Simulation summary

## baddeleyite-type TaNO
r2SCAN+D3(BJ)-ATM results
remark: doubtful: it includes the strain energy of another functional's geometry
E_form: -2.2 eV atom⁻¹

## pyrochlore Hg₂Ni₂OF₆
r2SCAN+U results
average Bader charge of Hg: 1.22 e
average Bader charge of Ni: 1.50 e
average Bader charge of O: -0.94 e
average Bader charge of F: -0.75 e